Calculated properties

| formula | symmetry | method | volume of the conventional unit cell [Å³] | number of atoms in the cell |
|---|---|---|---|---|
| Ba3Pd2Sn3 | Cmcm | r2SCAN | 1001 | 32 |